DFT results

| Formula | Symmetry | System | Theory | Remark | Net moment [μB per atom] |
|---|---|---|---|---|---|
| Mg6Na3O24P6Sc | R-3c | - | r2SCAN | - | 0.0 |
| cubic perovskite BaNiO3 | Pm-3m | at the lattice parameters of SrNiO3 | PBEsol | doubtful | 0.2 |
| AuMn2Te6 | P2_1/c | - | r2SCAN | - | 0.0 |
| V2InC | R-3m | - | r2SCAN | - | 0.0 |
| LiVP2O7 | P21 | - | r²SCAN+U | - | 0.2 |
| zinc-blende GeSi | F-43m | - | r²SCANh | - | 0.0 |
| Hg3USe2Cl6 | C2/m | - | r²SCAN+rVV10 | - | 0.2 |
| Li4MnVAs3O12 | P1 | - | HSE06 | - | 0.3 |
| Rb2NiRh3F12 | R-3m | - | r²SCAN+U | - | 0.1 |
| AgCa2Hg2O6Y | P2_1/m | - | r²SCAN+rVV10 | - | 0.0 |
| Co2Ta | Fd-3m | - | TM | - | 0.2 |
| Ni7Cu | Fm-3m | on the lattice of Ni7Ag | OFR2 | - | 0.5 |